Simulation summary

When cubic Cs3Sb is calculated with r²SCAN+rVV10, averaged at 300 K, the average effective mass of holes is 0.96 mₑ. When In2GaP3 in P3m1 is calculated with PBEsol, the calculated band-gap energy is 0.5 eV. When Cu(Zn) in H4CdZnO4 in P2/m (1 in 4) is calculated with r²SCAN+D3(BJ), the calculated largest eigenvalue gap in the neighborhood of the Fermi level is 1.844 eV and the calculated HOMO-LUMO gap is 1.844 eV. We ran PBE on Pt2YSi2 in P4/nmm and found that its bulk modulus B is 154 GPa. We ran r²SCAN on Al5NbTaTi in P4/mmm and found that its near-Fermi-level density of states (DOS, window half-width ≈ 0.2 eV) is 0.312 states/eV per atom. When FeHfSb in F-43m is calculated with r²SCAN, the maximum local magnetic moment is 1.52 Bohr magnetons, the net magnetization is 0.20 T, the magnitude of the spin polarization at the Fermi level is 100 % and the magnetic energy difference ΔE = E_other − E_FM (lowest-energy other order) is 23 meV per magnetic atom. When LiNa2F3 in Immm is calculated with PBEsol (remark: doubtful: the cell and its end members may not have kept one structure), the ΔH_mix relative to LiF (Fm-3m) and NaF (Fm-3m) is 43.60 meV atom⁻¹. When Sn2K in P63/mmc is calculated with r²SCAN, the formation energy from the elements is -0.2 eV per atom. When FeF3 in Im-3 is calculated with r²SCAN, the calculated density is 3.51 g/cm^3, the decomposition energy (negative if stable) is -255 meV atom⁻¹ and the atomisation energy per atom is 4.44 eV per atom. When FeF3 (D0_12, R-3c) is measured, the density is 3.52 g/cm³. When FeF3 (R-3c) is measured, the cohesive energy is 4.25 eV per atom (heats of formation). We ran r²SCAN on CrVO5C in P-1 and found that its cell volume per atom is 10 Å^3/atom. When MnRb2Te2 in Ibam is calculated with PBE, the formation energy from the elements is -0.8 eV per atom. When GdCs5S4 in Cmc21 is calculated with PBE, the calculated minimum direct band gap is 2.18 eV.